First-principles data

Within PET-OMat-S (machine-learned potential), Ta3MoO6 (R3) (remark: without LO-TO splitting) is found to have a highest zone-center phonon frequency of 590 cm⁻¹.

Cd4SSe3 (Pm) (-0.8% biaxial strain in the (001) plane) was studied in r2SCAN, where its energy relative to the unstrained cell equals 0.779 meV/atom and its mean in-plane stress, positive in tension equals -0.560 GPa.